First-principles data

At the DFT-PBEsol level, Ge1 Ta1 (I4₁md) (using the TaP cell parameters) shows a lowest optical phonon at the zone centre (negative if imaginary) of 107.7 cm⁻¹. According to hybrid DFT (HSE06), TiMo2TaSi4 (Pmm2) has a lowest optical phonon at the zone centre (negative if imaginary) of 85.83 cm⁻¹. According to DFT (r2SCAN), SbNO (Cc) (-0.5% biaxial strain in the (001) plane) has a lowest optical phonon at the zone centre (negative if imaginary) of 133.1 cm⁻¹, a mean electronic relative permittivity of 3.916 and a long-wavelength refractive index (mean over directions) of 1.979. According to DFT-PBEsol, Ge1 Mo1 Y1 (P4/nmm) has a lowest optical phonon at the zone centre (negative if imaginary) of 106.2 cm⁻¹. According to DFT (r2SCAN), CoSc2 (I4/mcm) has a lowest optical phonon at the zone centre (negative if imaginary) of 102.9 cm⁻¹. At the BEEF-vdW level, Au1 Mo1 Zr2 (Fm3̄m) shows a lowest optical phonon at the zone centre (negative if imaginary) of 121.4 cm⁻¹. At the DFT-PBEsol level, PdNiGe (P4/nmm) (+1.5% uniaxial strain along [110], other dimensions held) shows a lowest optical phonon at the zone centre (negative if imaginary) of 94.71 cm⁻¹. At the PET-OMat-S (machine-learned potential) level, BaPtSn (P213) shows a lowest optical phonon at the zone centre (negative if imaginary) of 28.05 cm⁻¹. At the PET-OMat-S (machine-learned potential) level, W2GaC (P63/mmc) shows a lowest optical phonon at the zone centre (negative if imaginary) of 50.02 cm⁻¹. At the DFT-PBEsol level, Ba3 In2 O6 (I4/mmm) ((110) biaxial strain, ε = -2%) shows a lowest optical phonon at the zone centre (negative if imaginary) of 53.99 cm⁻¹, a mean electronic relative permittivity of 4.827 and a long-wavelength refractive index (mean over directions) of 2.197. At the DFT (r2SCAN) level, Ca2 La1 Nb1 O6 (R3) (external pressure of 16 GPa) shows a lowest optical phonon at the zone centre (negative if imaginary) of 148.1 cm⁻¹, a mean electronic relative permittivity of 4.322, a long-wavelength refractive index (mean over directions) of 2.079 and a birefringence (extraordinary less ordinary index) of -0.071. According to DFT-PBEsol, LaCoP (I41md) (+1.6% biaxial strain in the (001) plane, other dimensions held) has a lowest optical phonon at the zone centre (negative if imaginary) of 76.30 cm⁻¹.